Task: estimate the r²SCAN with HSE06 band edges result for a Tm_{Zn} center in ordered Mg0.25Zn0.75O (Cm) (2a site (0.25, 0, 0.91), most favorable growth conditions for the defect).
Answer: formation energy with Fermi level in mid gap -0.11 eV

Task: estimate the r²SCAN+rVV10 result for the orthorhombic ScSi(010)/monoclinic Ga2O3(100) interface (remark: this method failed a lab check: work of separation).
Answer: work of separation 1.26 J/m²

Task: estimate the r²SCANh result for Ag1 As15 Ga15 I1 (Cm) (spin-paired calculation).
Answer: volume 23.3 Å³ per atom

Task: estimate the r²SCAN+rVV10 result for P63mc ZnS(0001)A [4H polytype] on R-3m CdCl2(0001).
Answer: work of separation 0.22 J/m², shortest distance across 2.29 Å and interface dipole 0.19 eV

Task: estimate the r²SCAN+D3(BJ) result for a sheet of Ag2BrI (P63mc) (2 layers).
Answer: cleavage energy 0.25 J/m²

Q: What does PBEsol give for the (110) facet of Cu2 Ga1 Zr1 (Fm-3m) (thickness t = 8.7 Å)?
A: The surface energy is 1.79 J/m².

Task: estimate the r²SCAN+rVV10 result for ordered FrBr0.375Cl0.625 (R-3m).
Answer: energy above hull 53 meV/atom, density 4.94 g/cm³ and formation energy with spin-orbit coupling -2.111 eV/atom

Q: What does r²SCAN+U give for Cr2ReO6 (P42/mnm)?
A: The field gradient Vzz (Cr) is 1.77 ×10²¹ V/m², the field gradient's asymmetry (Cr) is 0.64, the quadrupole coupling size (Cr) is 6.41 MHz, the highest NQR line (Cr) is 3.42 MHz, the field gradient Vzz (Re) is -19.5 ×10²¹ V/m² and the field gradient's asymmetry (Re) is 0.55.

Q: What does r²SCAN give for Al3 Hf1 Ir4 (P4/mmm)?
A: The shear modulus is 115 GPa, the Young's modulus is 298 GPa, the Poisson ratio is 0.29, the density is 14.7 g/cm³, the hydrostatic bulk modulus is 241 GPa and the universal anisotropy index is 0.33.

Q: What does r²SCAN give for Re2 Ti1 V1 (Fm-3m)?
A: The density is 13.66 g/cm³, the energy above competing phases is 11 meV/atom, the cohesive energy is 6.56 eV/atom and the states at Fermi level is 0.50 per eV per atom.

Q: What does r²SCAN give for Hf3GeN (Cmcm)?
A: The interband ε2 (0.5 eV) is 47, the interband ε2 (0.75 eV) is 32, the interband ε2 (1 eV) is 29, the interband ε2 (1.25 eV) is 26, the interband ε2 (1.5 eV) is 22 and the interband ε2 (2 eV) is 17.

Task: estimate the r²SCAN result for K1 O3 Se1 Tl1 (P-3m1).
Answer: electron density of states mass 1.7 m_e, effective density of conduction states at 300 K 5.6e+19 per cm³, distance to the next conduction band 0.64 eV, hole mass 1.5 m_e, hole density of states mass 6.3 m_e and effective density of valence states at 300 K 4e+20 per cm³